Simulation summary

* La<sub>2</sub>PtSi<sub>3</sub> (space group Pmm2): HSE06 unit cell volume (6 atoms) 130.7 Å³
* CuCdSn<sub>2</sub>O<sub>6</sub> (space group R3): PBE unit cell volume (hexagonal axes, 30 atoms) 379.1 Å³
* ordered Si<sub>0.5</sub>Ge<sub>0.5</sub> (space group Pmma): PBE unit-cell volume 88.31 Å³, number of atoms in the cell 4
* Th<sub>3</sub>Ga<sub>4</sub> (space group P-4m2): PBE cell volume V 170.9 Å³, number of atoms in the cell 7
* MnCo3 (space group P63/mmc): SevenNet-0 (machine-learned potential) (remark: doubtful: it relaxed to a cell whose proportions differ from the given one's by over 8%) cell volume (Z = 2) 83.98 Å³
* NdBiSbO<sub>4</sub>Cl (space group I4/mmm): MACE-MPA-0 (machine-learned potential) volume of the conventional unit cell 554.3 Å³, number of atoms in the cell 32
* Fe<sub>3</sub>Co<sub>2</sub>Pd (space group P-3m1): PBEsol cell volume V 70.87 Å³, number of formula units Z 1
* ordered Zr<sub>0.5</sub>Ti<sub>0.5</sub>O<sub>2</sub> (space group Pmmm): PBE volume of the unit cell (12 atoms) 142.6 Å³
* Ba<sub>3</sub>SiSe (space group Imma): SG4 unit cell volume 830.3 Å³, number of formula units Z 4
* GaAl<sub>2</sub>N<sub>3</sub> (space group Imm2): PBEsol conventional cell volume (12 atoms) 129.2 Å³
* alpha-MoGe<sub>2</sub>: PBE conventional cell volume 194.8 Å³, number of formula units Z 4
* Ti2TaVSi4 (space group Pmm2): PBE unit cell volume 117.1 Å³, number of atoms in the cell 8
* Ca<sub>2</sub>Pt (space group Pnnm): PBE cell volume 190.9 Å³, number of formula units Z 2
* NaAlW<sub>2</sub>O<sub>8</sub> (space group P-3m1): AM05 cell volume V (12 atoms) 173.8 Å³
* Sr<sub>4</sub>Cr<sub>3</sub>O<sub>7</sub> (space group Immm): r2SCAN volume of the unit cell (Z = 2) 394.0 Å³
* SrIn<sub>5</sub> (space group P6/mmm): r2SCAN cell volume 166.6 Å³, number of atoms in the cell 6
* HgMg<sub>5</sub>Se<sub>4</sub>Te<sub>2</sub> (space group P3m1): PBEsol volume of the unit cell (12 atoms) 346.1 Å³
* MnAs (space group Fm-3m): PBEsol unit cell volume 129.8 Å³, number of formula units Z 4, volume per atom 16.22 Å³
* ReMn<sub>2</sub>Ga (space group Fm-3m): r2SCAN+rVV10 (remark: doubtful: the cells may be in different spin or electronic states, so their differences needn't come from the stated change) unit cell volume (16 atoms) 194.0 Å³
* TaAg<sub>3</sub> (space group P-6m2): PET-OMat-S (machine-learned potential) unit-cell volume 71.43 Å³, number of formula units Z 1, volume per atom 17.86 Å³
* Li2TiO3 (space group C2/m): HSE06 conventional cell volume (24 atoms) 210.2 Å³, volume per atom 8.760 Å³
* RbLu<sub>2</sub>O<sub>2</sub>F<sub>3</sub> (space group Cmmm): r2SCAN conventional cell volume 257.9 Å³, number of formula units Z 2, volume per atom 16.12 Å³
* Sr<sub>3</sub>NiNb<sub>2</sub>O<sub>9</sub> (space group P-3m1): r2SCAN+U cell volume V 191.5 Å³, number of atoms in the cell 15
* Hg3ZnSeTe3 (space group Pmm2): HSE06 conventional cell volume 257.1 Å³, number of atoms in the cell 8
* SrYPd<sub>10</sub> (space group Pmmm): r2SCAN volume of the conventional unit cell 217.7 Å³, number of atoms in the cell 12, volume per atom 18.14 Å³
* Hf<sub>2</sub>NbTiN<sub>2</sub> (space group Amm2): PBEsol unit cell volume (Z = 2) 166.5 Å³
* HfRuRh<sub>2</sub>B (space group P4/mmm): r2SCAN volume of the unit cell (Z = 1) 68.50 Å³
* GeBiSbSe<sub>4</sub> (space group I-4m2): LDA unit-cell volume 362.1 Å³, number of formula units Z 2
* CoPd<sub>5</sub>Te<sub>4</sub> (space group C2): PBEsol volume of the conventional unit cell (Z = 2) 400.6 Å³
* BaNi<sub>2</sub>Si (space group Pmmn): MACE-MPA-0 (machine-learned potential) unit cell volume 163.2 Å³, number of formula units Z 2
* rutile MnF<sub>2</sub> (space group P4<sub>2</sub>/mnm): PBEsol cell volume 78.30 Å³, number of atoms in the cell 6, volume per atom 13.05 Å³
* Hg<sub>2</sub>GeO<sub>4</sub> (space group Fddd): MACE-MPA-0+D3(BJ) (machine-learned potential) cell volume (56 atoms) 849.7 Å³